First-principles data

Q: What does r2SCAN give for BaIr5B3 in Cm?
A: The volume of the conventional unit cell (144 atoms) is 2223 Å³.